Ti7Mn8Ga (Pm-3m) | r2SCAN meta-GGA | total magnetic moment: 9.94 μB/formula unit
TaNiGa (F-43m) | r2SCAN meta-GGA | M_tot: 0.00 μB per formula unit